First-principles data

rVV10 gives KAl3(SO4)2(OH)6 [R-3m] an elastic constant C33 of 80.7 GPa, an elastic constant C44 of 48.1 GPa and an elastic constant C66 of 67.8 GPa.